First-principles data

BaMg2P2 (P-3m1) by AM05 -> conventional cell volume (5 atoms) 124.8 Å³
ScWRu (Imma) by MACE-MPA-0 (machine-learned potential) -> conventional cell volume (12 atoms) 210.8 Å³
LaNiRuGe2 (I-4m2) by PBEsol+U -> unit-cell volume (10 atoms) 176.7 Å³, volume per atom 17.67 Å³
Na3Sc3IrO8 (R-3m) by r2SCAN -> volume of the unit cell (hexagonal axes) 550.4 Å³, number of formula units Z 3
Nb4MnCrB4 (P4/m) by r2SCAN+rVV10 -> unit-cell volume (10 atoms) 112.5 Å³
Sc3AsS2 (Immm) by MS-PBEl -> cell volume (Z = 2) 227.7 Å³
Ti2CuAg (P4/mmm) by PET-OMAD-S (machine-learned potential) -> unit cell volume 59.79 Å³, number of atoms in the cell 4
CuCl2 (Fm-3m) by PBE+D3(BJ) -> volume of the unit cell 225.7 Å³, number of atoms in the cell 12, volume per atom 18.81 Å³
CsLi2I3 (P-4m2) by r2SCAN -> unit cell volume (Z = 1) 229.0 Å³
Sr8GaAl2 (C2/m) by r2SCAN -> volume of the conventional unit cell 868.1 Å³, number of atoms in the cell 22
β′-NbRu by r2SCAN -> cell volume (Z = 1) 31.54 Å³
Mg2GeSiN4 (Pc) by PBEsol -> cell volume V 179.2 Å³, number of atoms in the cell 16
Ga3AsSb2 (Cmc21) by MACE-MPA-0+D3(BJ) (machine-learned potential) -> volume of the unit cell (24 atoms) 639.8 Å³
Y4N2STeSe (Cm) by PET-OMat-S+D3(BJ) (machine-learned potential) -> cell volume V 403.3 Å³, number of atoms in the cell 18
TaSi2 (I4/mmm) by r2SCAN -> cell volume (6 atoms) 87.16 Å³
zinc-blende Si0.5Ge0.5 by MS2 -> conventional cell volume 171.3 Å³, number of atoms in the cell 8, volume per atom 21.41 Å³
chalcopyrite CuGaSe2 (I-42d) by PBE -> cell volume V (Z = 4) 362.3 Å³
Li3TaNb2Co3Al3 (Cc) by r2SCAN -> unit-cell volume 644.1 Å³, number of formula units Z 4, volume per atom 13.42 Å³
Ca2LaZn (I4/mmm) by r2SCAN -> unit cell volume 542.2 Å³, number of formula units Z 4, volume per atom 33.89 Å³
BaAg2SnS3Se (P1) by SOGGA -> conventional cell volume 195.8 Å³, number of formula units Z 1
AgP2 (P21/c) by r2SCAN -> unit cell volume 236.2 Å³, number of formula units Z 4
Zr2CoAuIn (Cmmm) by PBEsol -> unit-cell volume (20 atoms) 364.1 Å³
K3B2Ta3O12 (P-62m) by PBEsol -> unit-cell volume (Z = 1) 262.9 Å³
Ni3Cu3Sn2 (Pmm2) by PBE -> cell volume V (Z = 1) 109.6 Å³